Calculated properties

anti-CdI2-type Ti2O (P-3m1), +4.5% shear strain between [11-20] and [1-100]; PBEsol; softest optical mode frequency at q = 0 (negative if unstable) 144.0 cm-1
BaLa2HfO6 (R3, rhombohedral); r2SCAN; softest optical mode frequency at q = 0 (negative if unstable) 81.90 cm-1; relative permittivity εr (electronic contribution, averaged over directions) 4.053; directionally averaged long-wavelength refractive index 2.013; refractive index difference ne − no -0.064
BiSbIn2O6 (Pmn21); PBEsol; softest optical mode frequency at q = 0 (negative if unstable) 66.60 cm-1; relative permittivity εr (electronic contribution, averaged over directions) 6.363; directionally averaged long-wavelength refractive index 2.523
GaAl4N5 (I-4, tetragonal); PBEsol; softest optical mode frequency at q = 0 (negative if unstable) 245.7 cm-1; relative permittivity εr (electronic contribution, averaged over directions) 4.861; κl,avg (300 K) 94.67 W/(m K); phonon thermal conductivity κph in the plane normal to c at 300 K 97.93 W/(m K); mean κ_lat of the monoisotopic crystal at T = 300 K 97.75 W/(m K); directionally averaged long-wavelength refractive index 2.205
K2LiTlI4 (P2/m, monoclinic); PBEsol; softest optical mode frequency at q = 0 (negative if unstable) -53.29 cm-1; relative permittivity εr (electronic contribution, averaged over directions) 3.871; directionally averaged long-wavelength refractive index 1.968
CdRhNiPb (F-43m, cubic); HISS; softest optical mode frequency at q = 0 (negative if unstable) 94.80 cm-1
AuCrSe2 (R3m); HSE12s; softest optical mode frequency at q = 0 (negative if unstable) -40.74 cm-1
NbW2Mo2C5 (P3m1, trigonal); PBEsol; softest optical mode frequency at q = 0 (negative if unstable) 94.62 cm-1; ρab (phonon-limited, 300 K) 15.31 μΩ cm; phonon-limited resistivity along the c axis at 300 K 52.07 μΩ cm; electron-phonon interaction constant lambda 0.298; electron mean free path λ (300 K) 9.944 nm